Compound; Symmetry; Method; Result
LaScNi4Ga2; P-6m2; r2SCAN meta-GGA; cell volume (8 atoms) 129.2 Å³
PdTiSi2; Pmn2_1; DFT (PBEsol); cell volume (Z = 2) 121.1 Å³
Nb2SnC MAX phase; P6_3/mmc; r2SCAN+rVV10; "cell volume 126.2 Å³; number of formula units Z 2; volume per atom 15.78 Å³"
SrNiO3; P6_3mc; DFT (PBEsol); "cell volume 118.4 Å³; number of atoms in the cell 10; volume per atom 11.84 Å³"